1. CsH2AsO3S [Cm]: DFT (r2SCAN) me* (15° from [001]) 0.44 m₀, electron effective mass along the b axis 0.70 m₀, electron mass in a direction 15° away from the perpendicular to the b–c plane 0.76 m₀
2. LaTiO₂N [P2₁, no. 4]: DFT (r2SCAN) electron effective mass along a 0.65 m₀, electron effective mass along the b axis 0.67 m₀
3. KCaUCl₆ [P3̄1c, no. 163]: r2SCAN+U in-plane (ab) electron effective mass 7.7 m₀, conduction-band effective mass along c 27 m₀
4. Li₂TlReCl₈ [P1̄, no. 2]: r2SCAN+rVV10 me* (2° from [001]) 0.52 m₀, electron effective mass me* at 18° to [11̄0] 7.2 m₀